Simulation summary

Calculations on V<sub>4</sub>(P<sub>4</sub>O<sub>13</sub>)(PO<sub>4</sub>)(P<sub>2</sub>O<sub>7</sub>) in P-1, #2 with r2SCAN+U yield a magnetic moment of 7.0 μB/formula unit.
Calculations on Sc<sub>5</sub>Pt<sub>2</sub>Bi in I4/mcm, #140 with DFT-r2SCAN yield a magnetic moment of 0.00 μB/formula unit.
With r2SCAN+U, we obtain for ZnNiRhO<sub>4</sub> in Imma, #74 a magnetic moment of 1.00 μB/formula unit.
Calculations on Fe<sub>3</sub>Co<sub>3</sub>Pt<sub>2</sub> in Pmm2, #25 with DFT-HSE06 (remark: another spin order may be lower) yield a magnetic moment of 15.89 μB/formula unit.
Calculations on Zr<sub>4</sub>C<sub>3</sub>O in R-3m, #166 with DFT-r2SCAN yield a magnetic moment of 0.00 μB/formula unit.
With r2SCAN+rVV10, we obtain for RhSi<sub>4</sub>O<sub>8</sub>N<sub>2</sub>Br in P2<sub>1</sub>/m, #11 a magnetic moment of 0.00 μB/formula unit.
With DFT-r2SCAN, we obtain for Ti3Co2PdSb3 in Imm2 a magnetic moment of 0.00 μB/formula unit.
Calculations on Fe<sub>6</sub>AlGa<sub>2</sub>B<sub>6</sub> in C2/m, #12 with DFT-r2SCAN (remark: another spin order may be lower) yield a magnetic moment of 9.00 μB/formula unit.